{"compound": "orthorhombic WMo", "space_group": "Amm2, #38", "method": "EAM (force field)", "volume of the conventional unit cell (16 atoms) [Å³]": 253.5}
{"compound": "Ti2Pt2GaSb", "space_group": "I-42d", "method": "PBEsol", "cell volume V [Å³]": 443.1, "number of atoms in the cell": 24}
{"compound": "monoclinic Fe3RuN", "space_group": "C2, #5", "method": "PET-OMat-S (machine-learned potential)", "volume of the conventional unit cell [Å³]": 227.5, "number of formula units Z": 4}
{"compound": "monoclinic GaZn4Li", "space_group": "P2_1/m, #11", "method": "r²SCAN+rVV10", "cell volume V [Å³]": 169.6, "number of atoms in the cell": 12}